Cu2GeO3 (Cc) / r²SCAN / mean electronic permittivity 5.85
pyrochlore Ca2Nb2O7 / r²SCAN / mean electronic permittivity 5.09
fischesserite Ag3AuSe2 / r²SCAN / mean electronic permittivity 13.03
SrAg2TiS4 (I222) / r²SCAN / mean electronic permittivity 8.17
TiS2 (P6_3/mmc) / r2SCAN+rVV10 and r2SCAN / mean electronic permittivity 14.30; vs observed: TiS2 (P-3m1): electronic permittivity 13.7 (in the basal plane, infrared reflectivity)
AgCu2PSe4 (I-42m) / r²SCAN / mean electronic permittivity 11.53